Computed values

monoclinic CsBiGeS4 (P21/c) by r²SCAN+rVV10 => unit cell volume (28 atoms) 792.4 Å³
hexagonal RbCdSF (P63mc) by r²SCAN+rVV10 => unit cell volume 198.4 Å³, number of atoms in the cell 8